Computed values

compound, space group, method, remark, bulk over shear modulus, longitudinal sound speed [km/s], transverse sound speed [km/s], mean sound speed [km/s], Debye temperature [K], minimum lattice thermal conductivity [W/(m K)]
Ag₃V₄O₁₂, P1, r2SCAN, -, 3.08, 4.55, 2.16, 2.43, 310, 0.90
Ca₂CuAg, P2₁/m, r2SCAN, "metallic, and in good metals electrons carry most of the heat", 2.25, 3.89, 2.06, 2.30, 233, 0.52
AlOCl, Pca2₁, r2SCAN+rVV10, -, 1.40, 4.68, 2.83, 3.13, 353, 0.83
ScPtGa₄, Cmcm, r2SCAN, "metallic, and in good metals electrons carry most of the heat", 2.78, 4.36, 2.15, 2.41, 278, 0.72